DFT results

Al$_6$Cu$_5$Ni (Cmmm, no. 65)
functional: r2SCAN
unit cell volume (Z = 2): 304.0 Å³

Pt$_5$Zn (C2/m, no. 12)
functional: HSE06
cell volume V (12 atoms): 178.8 Å³

MoPdTe$_4$ (P$\bar{3}$m1, no. 164)
functional: rev-vdW-DF2
cell volume: 152.0 Å³
number of atoms in the cell: 6

AgW$_2$ (Fmmm, no. 69)
functional: EAM (force field)
volume of the unit cell (12 atoms): 202.0 Å³

sphalerite-type cadmium(II) telluride
functional: PBE+D3(BJ)
volume of the unit cell (8 atoms): 277.0 Å³

Rb2PtBr5 (I4/mmm)
functional: HSEsol
volume of the conventional unit cell (Z = 4): 1116 Å³
volume per atom: 34.86 Å³

IrVNb$_2$ (Ama2, no. 40)
functional: PET-MAD-S 1.6 (machine-learned potential)
cell volume V: 255.6 Å³
number of formula units Z: 4
volume per atom: 15.97 Å³

InScO$_3$ (P2/m, no. 10)
functional: GAM
cell volume V: 205.5 Å³
number of atoms in the cell: 10
volume per atom: 20.55 Å³

InSr$_2$I$_4$Br (I4/mcm, no. 140)
functional: r2SCAN+rVV10
unit-cell volume: 1175 Å³
number of formula units Z: 4

Ti3In (Pm-3n)
functional: mBEEF
unit cell volume (Z = 2): 142.0 Å³

TaZr$_4$N$_4$ (I4/m, no. 87)
functional: PET-OMAD-S (machine-learned potential)
volume of the conventional unit cell (18 atoms): 227.8 Å³

Zr$_6$C$_5$N (C2/m, no. 12)
functional: r2SCAN
unit cell volume (24 atoms): 309.8 Å³